Crystal  Space group  Functional  Total magnetic moment per formula unit [μB]
AcNi2As2  I4/mmm  r2SCAN meta-GGA  0.00
LiHf6N8  Fm-3m  r2SCAN meta-GGA  0.00
TaW2  P-3m1  r2SCAN meta-GGA  0.00
Mg2SbN3  C2/m  HSE06 hybrid DFT  0.00